DFT results

Compound	Symmetry	Method	Result
KSrAsO₄·8H₂O	I4₁md	r²SCAN	shear modulus G 15.0 GPa; Young's modulus 40.1 GPa; Poisson's ratio ν 0.34; crystal density 2.29 g/cc; modulus of hydrostatic compression 40.3 GPa; universal anisotropy factor AU 0.41
NdMo₆O₂S₆	R-3	r²SCAN	E_form -1.28 eV/atom